{"compound": "CdPt2La2", "space_group": "No. 127", "method": "PBE", "unit cell volume (10 atoms) [Å³]": 250.6}
{"compound": "BiRh2", "space_group": "No. 225", "method": "LDA", "volume of the conventional unit cell (Z = 4) [Å³]": 225.1}
{"compound": "YLaGe", "space_group": "No. 139", "method": "r²SCAN", "volume of the unit cell (Z = 4) [Å³]": 344.8, "volume per atom [Å³]": 28.73}
{"compound": "TiTeS", "space_group": "P3m1", "method": "rev-vdW-DF2", "cell volume [Å³]": 140.8, "number of atoms in the cell": 6}
{"compound": "NiCoRhV", "space_group": "No. 47", "method": "PBEsol", "unit-cell volume (Z = 1) [Å³]": 46.26}
{"compound": "Al2MnHf", "space_group": "No. 123", "method": "r²SCAN", "cell volume [Å³]": 66.56, "number of atoms in the cell": 4}
{"compound": "monoclinic sodium azide", "method": "HSE06", "unit cell volume [Å³]": 119.0, "number of formula units Z": 2, "volume per atom [Å³]": 14.87}
{"compound": "ZnTl2F8", "space_group": "No. 12", "method": "r2SCAN+rVV10", "cell volume V [Å³]": 285.8, "number of formula units Z": 2}